DFT results

DFT-r2SCAN predicts that ordered Zr0.2Ti0.8Mn (P4/mmm) has an E above hull of 25 meV/atom, a cohesive energy of 4.16 eV per atom, a DOS(EF) of 0.90 per eV per atom, a γ_band of 4.24 mJ/(mol K²) and a crystallographic density Dx of 6.11 g/cm3. r2SCAN+rVV10 gives Sr2RhIr (Cm) an E above hull of 59 meV/atom, a cohesive energy of 4.53 eV per atom, a DOS(EF) of 0.78 per eV per atom, a γ_band of 7.32 mJ/(mol K²), a crystallographic density Dx of 5.98 g/cm3 and an E_form (SOC) of -0.199 eV per atom.